DFT results

formula; space group; functional; result
Ba6Si; P-1; DFT (r2SCAN); volume of the conventional unit cell (56 atoms) 3093 Å³
Sr3Sc2ZrO9; P-3m1; DFT (r2SCAN); volume of the conventional unit cell (Z = 1) 211.0 Å³
PdZn3; P6_3/mmc; DFT (PBEsol); "volume of the conventional unit cell 109.3 Å³; number of atoms in the cell 8; volume per atom 13.66 Å³"
Am5V2O12; C2/m; r²SCAN+U; "volume of the conventional unit cell 519.1 Å³; number of formula units Z 2"